## orthorhombic AgCsSe4Y2 [Cmcm, #63]
r²SCAN+rVV10 results
cell volume: 901.4 Å³
number of atoms in the cell: 32
volume per atom: 28.17 Å³

## rhombohedral Cr4MnTe8 [R-3m, #166]
r²SCAN+rVV10 results
cell volume V (hexagonal axes): 1019 Å³
number of formula units Z: 3
volume per atom: 26.14 Å³

## monoclinic As2CdGe2P2Zn [C2, #5]
HSE06 results
cell volume V: 361.6 Å³
number of formula units Z: 2

## orthorhombic As3GeMn4 [Pmm2, #25]
r2SCAN results
unit-cell volume (8 atoms): 136.6 Å³

## CdHgSe2 [R3m]
PET-OMAD-S (machine-learned potential) results
volume of the conventional unit cell (hexagonal axes): 341.6 Å³
number of formula units Z: 3

## cubic germanium telluride [Fm-3m, #225]
PBEsol results
volume of the conventional unit cell (Z = 4): 204.6 Å³

## tetragonal BaInN [P4/nmm, #129]
PET-OMAD-S (machine-learned potential) results
conventional cell volume: 140.1 Å³
number of atoms in the cell: 6
volume per atom: 23.35 Å³

## orthorhombic YAlO3 (yttrium orthoaluminate) [Pnma, #62]
r2SCAN results
cell volume (20 atoms): 203.6 Å³
volume per atom: 10.18 Å³

## cubic Cu4RhZn [F-43m, #216]
r2SCAN results
cell volume (24 atoms): 297.4 Å³

## orthorhombic PbPtSeTe [Pmn2_1, #31]
r²SCAN+rVV10 results
cell volume: 203.0 Å³
number of atoms in the cell: 8
volume per atom: 25.38 Å³

## orthorhombic Cu2KNbS4 [Ama2, #40]
HSE06 results
unit-cell volume (Z = 4): 784.6 Å³

## rhombohedral NSiZr2 [R-3m, #166]
PET-OMAD-S (machine-learned potential) results
conventional cell volume (hexagonal axes, 12 atoms): 181.8 Å³

## SnSSe [Cm]
PBE+D3(BJ) results
volume of the unit cell (24 atoms): 577.5 Å³

## monoclinic In4Ir6Sc3Zr [Pm, #6]
r2SCAN results
cell volume V (Z = 1): 260.2 Å³

## hexagonal Ba2Cl2CsP [P-6m2, #187]
SevenNet-l3i5 (machine-learned potential) results
unit cell volume: 234.0 Å³
number of atoms in the cell: 6
volume per atom: 38.99 Å³

## orthorhombic Cd2MgTe3 [Cmc2_1, #36]
HSE06 results
cell volume (Z = 4): 835.6 Å³

## chalcopyrite CdSb2Si
r2SCAN results
unit-cell volume (16 atoms): 486.4 Å³

## rhombohedral Ga4In3Sb7 [R3m, #160]
PET-OMat-S+D3(BJ) (machine-learned potential) results
unit cell volume (hexagonal axes): 1322 Å³
number of atoms in the cell: 42
volume per atom: 31.47 Å³

## tetragonal GeHfO8SiZr [I-4, #82]
PBEsol results
volume of the conventional unit cell: 240.9 Å³
number of atoms in the cell: 24

## rhombohedral AuGaMgSr [R3m, #160]
MACE-MPA-0 (machine-learned potential) results
volume of the unit cell (hexagonal axes, Z = 3): 314.9 Å³

## orthorhombic Cr3Mo13 [Amm2, #38]
r2SCAN results
unit cell volume (32 atoms): 483.5 Å³

## trigonal AsB2N [P3m1, #156]
LDA results
cell volume (Z = 1): 37.72 Å³

## cubic Cd2O4Ti [Fd-3m, #227]
r2SCAN results
conventional cell volume: 726.9 Å³
number of formula units Z: 8

## orthorhombic N2NbTa [Pmm2, #25]
PET-MAD-S 1.6 (machine-learned potential) results
conventional cell volume: 43.37 Å³
number of formula units Z: 1

## tetragonal KAuF4 (potassium tetrafluoroaurate) [I4/mcm, #140]
PBE+D3(BJ) results
cell volume V (Z = 4): 428.7 Å³
volume per atom: 17.86 Å³

## GdFe2Si2 [I4/mmm]
r²SCAN+rVV10 results
cell volume V (10 atoms): 156.3 Å³
volume per atom: 15.63 Å³

## tetragonal La2O5Se2Zr2 [I4/mmm, #139]
r2SCAN results
volume of the unit cell (Z = 2): 413.8 Å³

## triclinic AlI6La [P-1, #2]
r2SCAN results
unit cell volume (16 atoms): 789.8 Å³

## Zn2GeO4 [R-3]
r2SCAN results
volume of the conventional unit cell (hexagonal axes, 126 atoms): 1673 Å³
volume per atom: 13.28 Å³

## tetragonal Ba3In4La [P4/mmm, #123]
HSEsol results
volume of the unit cell (Z = 1): 281.6 Å³
volume per atom: 35.20 Å³

## hexagonal lanthanum oxide [P-3m1, #164]
vdW-DF-cx results
volume of the unit cell: 80.15 Å³
number of atoms in the cell: 5

## triclinic O11Sc2Si3Sn [P1, #1]
SevenNet-l3i5+D3(BJ) (machine-learned potential) results
cell volume V: 249.9 Å³
number of atoms in the cell: 17
volume per atom: 14.70 Å³